{"compound": "C20H22F6S2Sb", "space_group": "P-1", "method": "r2SCAN+rVV10", "field gradient Vzz (Sb) [×10²¹ V/m²]": 0.95, "field gradient's asymmetry (Sb)": 0.86, "quadrupole coupling size (Sb) [MHz]": 12.5, "highest NQR line (Sb) [MHz]": 3.39, "field gradient Vzz (S) [×10²¹ V/m²]": 17.1, "field gradient's asymmetry (S)": 0.61}
{"compound": "C26H22Ag2F14O4S2", "space_group": "P-1", "method": "r2SCAN+rVV10", "electron mass (at 7° from a) [m_e]": 3.6, "electron mass (at 5° from c) [m_e]": 12}
{"compound": "W(110) on AlN(10−10) (wurtzite type)", "method": "r2SCAN+rVV10", "spacing [Å]": 2.08}
{"compound": "InSc4", "space_group": "I4/mmm", "method": "DFT (r2SCAN)", "unscreened plasma energy of free electrons [eV]": 2.52, "least unscreened plasma energy over polarisations [eV]": 1.05, "lowest plasmon [eV]": 12.85, "sunlight absorbed by an opaque piece [%]": 47, "daylight through a 10 nm film [%]": 32, "width of hyperbolic range [eV]": 0.00}
{"compound": "LuSi2NbO8", "space_group": "I-4m2", "method": "DFT (PBEsol)", "lowest optical phonon at the zone centre (negative if imaginary) [cm⁻¹]": 116.9, "mean electronic relative permittivity": 4.546, "mean lattice thermal conductivity at 300 K [W/(m K)]": 13.51, "lattice thermal conductivity across the c axis at 300 K [W/(m K)]": 13.50, "lattice thermal conductivity along the c axis at 300 K [W/(m K)]": 13.54, "mean lattice thermal conductivity at 300 K with a single isotope of each element [W/(m K)]": 13.53}
{"compound": "RhAsTe", "space_group": "P213", "method": "r2SCAN+D3(BJ)-ATM", "lowest optical phonon at the zone centre (negative if imaginary) [cm⁻¹]": 106.1, "birefringence (extraordinary less ordinary index)": 0.000}
{"compound": "TiZrO4", "space_group": "C2/m", "method": "DFT (r2SCAN)", "field gradient Vzz (Zr) [×10²¹ V/m²]": 2.31, "field gradient's asymmetry (Zr)": 0.38, "quadrupole coupling size (Zr) [MHz]": 9.83, "highest NQR line (Zr) [MHz]": 2.87, "field gradient Vzz (Ti) [×10²¹ V/m²]": -1.82, "field gradient's asymmetry (Ti)": 0.56}
{"compound": "ScPd9Ga2", "space_group": "P4/mmm", "method": "DFT (r2SCAN)", "states at the Fermi level per eV per atom of its element (Sc 3d)": 0.34, "states at the Fermi level per eV per atom of its element (Pd 4d)": 0.75, "states at the Fermi level per eV per atom of its element (Ga 4s)": 0.19, "states at the Fermi level per eV per atom of its element (Ga 4p)": 0.16}
{"compound": "Bi3Au8Ba", "space_group": "P3m1", "method": "DFT (r2SCAN)", "resistivity times mean free path along worst axis [×10⁻¹⁶ Ω m²]": 43.2}
{"compound": "RbSrBO3", "space_group": "P63/mmc", "method": "DFT (r2SCAN)", "mean Bader charge (Rb) [e]": 0.83, "mean Bader charge (Sr) [e]": 1.63, "mean Bader charge (B) [e]": 2.39, "mean Bader charge (O) [e]": -1.62}
{"compound": "PdRuAs", "space_group": "F-43m", "method": "MS1", "volume [Å³/atom]": 15.6}
{"compound": "GaY3Se2", "space_group": "Immm", "method": "DFT (r2SCAN)", "free path beyond which half of the heat is carried at 300 K by the Boltzmann equation in r2SCAN [nm]": 42.9, "share of the heat-carrying phonons' scattering that is by four-phonon collisions at 300 K by the Boltzmann equation in r2SCAN [%]": 13.5}
{"compound": "CaSr4F10", "space_group": "I4/m", "method": "DFT (r2SCAN)", "distance to the next valence band [eV]": 0.00}
{"compound": "Sn3In3Au4", "space_group": "Cm", "method": "DFT (r2SCAN)", "electrons per atom (filled shells, Au 5d)": 9.6, "band centre from the Fermi level (filled shells, Au 5d) [eV]": -5.26, "electrons per atom (filled shells, In 5s)": 1.3, "band centre from the Fermi level (filled shells, In 5s) [eV]": -5.54, "electrons per atom (filled shells, In 5p)": 2.0, "band centre from the Fermi level (filled shells, In 5p) [eV]": -3.87}
{"compound": "TiAt2Br", "space_group": "Amm2", "method": "r2SCAN+rVV10", "mean Bader basin volume (Ti) [Å³]": 11.1, "mean Bader basin volume (At) [Å³]": 47.3, "mean Bader basin volume (Br) [Å³]": 36.6}
{"compound": "Al4Au3AgSr2", "space_group": "P-4m2", "method": "DFT (r2SCAN)", "field gradient Vzz (Sr) [×10²¹ V/m²]": 2.19, "field gradient's asymmetry (Sr)": 0.12, "quadrupole coupling size (Sr) [MHz]": 16.2, "highest NQR line (Sr) [MHz]": 2.69, "field gradient Vzz (Ag) [×10²¹ V/m²]": 2.66, "field gradient's asymmetry (Ag)": 0.00}